Computed values

When Ac2SnCl2 [P-3m1] is calculated with HSE06, the calculated direct band gap is 1.14 eV, the calculated SOC-corrected band gap is 0.79 eV and the calculated lowest direct bandgap including spin-orbit interaction is 1.08 eV.
When a (100)-oriented Cr₄Al surface [I4/m, #87] (slab: large) is calculated with BEEF-vdW, on RPBE's structures, the ΔE_ads of H* (DFT, BEEF-vdW) is -0.69 eV, the ΔE_ads of N* (DFT, BEEF-vdW) is -1.52 eV and the difference in adsorption energies ΔE_ads(H) − ΔE_ads(N) at the BEEF-vdW level is 0.83 eV.
When KLiMnO₂ [C2/m, #12] is calculated with r²SCAN+U, the ΔEf is -1.85 eV atom⁻¹.
We ran r²SCAN+rVV10 on SrLaAsSe [R3m, #160] (T = 600 K) and found that its lattice contribution to the thermal conductivity parallel to a is 4.4 W/(m·K), its κL along b is 4.4 W/(m·K) and its lattice thermal conductivity κl in the c direction is 3.2 W/(m·K).
We ran r²SCAN on SrRh(PO₄)₂ [C2/m, #12] (remark: has imaginary modes; may be too low, without LO-TO splitting) and found that its ω_max is 1169 cm^-1.
When aluminum orthoarsenate (AlAsO₄) [Cmcm, #63] is calculated with PBEsol, the electron effective mass m* is 0.39 m_e.
We ran r²SCAN on yttrium oxytungstate (Y₂WO₆) [P2/c, #13] and found that its conduction-band effective mass at 9° from the a axis is 3.7 m_e, its electron mass 9° off the ab-plane normal is 7.4 m_e and its electron mass parallel to the b-axis is 7.9 m_e.
We ran PBEsol on CaSbAsO₆ [P312, #149] and found that its ΔEf is -1.89 eV atom⁻¹.
We ran rVV10 on a nanosheet of GeSbTe₃ [P2₁/m, #11] (1 monolayer) and found that its energy of cleavage is 0.50 J/m².
When Lu2SnAt2 [R-3m] is calculated with r²SCAN+rVV10, the n(Sn 5p) per atom summed over filled states is 3.4, the normalized first moment of the occupied Sn 5p projected density of states about the VBM is -1.68 eV, the n(At 6p) per atom summed over filled states is 5.2 and the normalized first moment of the occupied At 6p projected density of states about the VBM is -3.76 eV.
We ran r²SCAN on a (213)-oriented Tl₂SeBr₂Cl₄ surface [I4/m, #87] and found that its surface energy per unit area is 0.10 J/m².
We ran PBEsol on Mg₄SnSe₅ [R-3m, #166] and found that its harmonic mean of the directional hole effective masses is 0.608 m_e.
When Bi₂CoRhO₆ [P2₁/c, #14] is calculated with r²SCAN+U, the volume scaling exponent of the magnetic moment is 0.44 and the modulus of hydrostatic compression is 115 GPa.
We ran r²SCAN with HSE06 band edges on chlorine at the oxygen position in ordered Mg₀.₅Cd₀.₅O [Cm, #8] (lattice site 2a (0.31 0 0.46), growth environment most favourable for its incorporation) (remark: further charges may be stable) and found that its defect formation energy of the +1 charge state for EF at the valence band edge is -1.43 eV.
We ran r²SCAN on YbCoH₄ [Cmcm, #63] and found that its saturation magnetization is 0.24 T and its Fermi-level spin polarization is 100 %.
When Bi15CuTi15MoO56 [C2] is calculated with r²SCAN, the D_calc is 7.21 g/cc, the energy above the convex hull of competing phases is 24 meV atom⁻¹ and the crystal binding energy relative to isolated atoms is 5.47 eV atom⁻¹.
When SrPu₂Se₄ [Cmcm, #63] is calculated with r²SCAN+rVV10, the average Bader volume per Sr atom is 20.0 Å3, the average Bader volume per Pu atom is 21.5 Å3 and the average Bader volume per Se atom is 35.2 Å3.
When Zr4IrPt [P4/mcc] is calculated with r²SCAN, the electric field gradient (EFG) Vzz at zirconium nuclei is 9.32 ×10²¹ V/m², the Zr quadrupolar asymmetry parameter ηQ is 0.69, the Zr NQCC (absolute value) is 39.6 MHz and the highest-frequency Zr NQR line is 11.0 MHz.
When Li₃InU₃Se₈ [R-3m, #166] is calculated with r²SCAN, the plasma frequency ωp is 1.65 eV, the RMS Fermi velocity is 3.22 ×10⁵ m/s, the ρ0 × λ is 60.3 ×10⁻¹⁶ Ω m², the lowest plasma frequency ωp is 0.43 eV, the plasma frequency along the direction where it is highest is 2.00 eV and the resistivity scaling figure of merit ρλ for the best axis is 41.3 ×10⁻¹⁶ Ω m².
We ran r²SCAN+rVV10 with HSE06 band edges on erbium at the germanium position in germanous oxide (GeO) [Pca2₁, #29] (at the defect's most favorable μ limit) (remark: further charges may be stable) and found that its defect formation energy of the +1 charge state for EF at the valence band edge is 1.64 eV, its defect formation energy of the -1 charge state for EF at the valence band edge is 4.77 eV and its defect formation energy of the -2 charge state for EF at the valence band edge is 6.79 eV.
When Sr₂Ni₃Ge₂ [Pmma, #51] is calculated with r²SCAN, the imaginary part of the interband dielectric function at 0.5 eV is 54, the imaginary part of the interband dielectric function at 0.75 eV is 28, the imaginary part of the interband dielectric function at 1 eV is 23, the imaginary part of the interband dielectric function at 1.25 eV is 27, the imaginary part of the interband dielectric function at 1.5 eV is 22 and the imaginary part of the interband dielectric function at 2 eV is 13.
We ran PBEsol+DMFT on Heusler TaCo₂Al (biaxially strained by -1% in the (001) plane) and found that its largest long-lived d-shell local moment in the paramagnetic state is 0.465 μB, its largest instantaneous d-shell magnetic moment is 1.447 μB and its mass enhancement m*/m is 1.830.
When Ni₆Zn₂Ge [P-62m, #189] is calculated with HSE06, the near-Fermi-level density of states (DOS, window half-width ≈ 0.2 eV) is 0.456 states/eV per atom.
We ran r²SCAN+SOC on holes in the valence band of Cu₃GaAl₂Se₆ [C2, #5] (remark: The undoped crystal's own electrons and holes change the coefficient by 10 μV/K or more up to 10¹⁸ per cm³ at 900 K, and the second set's often at heavier doping and lower temperature too. Those values hang on the gap, and on giving electrons and holes the same relaxation time. r2SCAN usually makes a gap too narrow. HSE06 gives these bands a gap of 1.87 eV) and found that its peak τ-scaled power factor σS²/τ at 300 K under the constraint abs(S) ≥ 100 μV K⁻¹ is 9.6 ×10¹⁰ W/(m K² s).
When AgZnGaAl2 [I4mm] is calculated with PBEsol+D3, the near-Fermi-level density of states (DOS, window half-width ≈ 0.2 eV) is 0.264 states/eV per atom.
When Zr₈NiRuGa₂ [P422, #89] is calculated with MACE-MPA-0 (machine-learned potential), the polycrystalline shear modulus in the Voigt-Reuss-Hill approximation is 36.00 GPa, the modulus of elasticity (Hill average) is 96.75 GPa, the elastic stiffness coefficient c11 is 155.2 GPa, the elastic stiffness coefficient c12 is 100.8 GPa, the elastic stiffness coefficient c13 is 71.46 GPa and the elastic stiffness coefficient c33 is 138.7 GPa.
When ordered Hf₀.₅Zr₀.₅Zn [P4mm, #99] is calculated with LDA, the volume is 16.8 Å³ per atom.
We ran LDA on Cu₂CdSiSTe₂Se [Cm, #8] and found that its volume is 23.0 Å³ per atom.
We ran r²SCAN on rubidium germyl (RbGeH₃) [P2₁/m, #11] and found that its average net Bader charge per Rb atom is 0.83 e, its average net Bader charge per Ge atom is 0.54 e and its average net Bader charge per H atom is -0.46 e.
We ran r²SCAN on CdZn₂S₃ [Cc, #9] and found that its longitudinal piezoelectric e constant maximised over direction is 0.25 C/m², its maximum longitudinal piezoelectric strain constant is 3.1 pC/N, its highest piezoelectric d constant for shear deformation is 5.4 pC/N, its hydrostatic piezoelectric strain coefficient (magnitude) is 0.2 pC/N, its maximum longitudinal piezoelectric voltage coefficient g33* is 38.9 mV m/N and its square of the maximum thickness-mode electromechanical coupling factor is 0.6 %.
When a film of rhombohedral alumina (0001) on hexagonal molybdenum diselenide (0001) is calculated with r²SCAN+rVV10, the work of separation per unit area is 0.410 J/m², the closest atomic contact across the interface is 2.82 Å and the dipole potential step across the interface is 0.420 eV.
We ran r²SCAN on Ti₈N₅ [P-4m2, #115] and found that its volume is 11.5 Å³ per atom.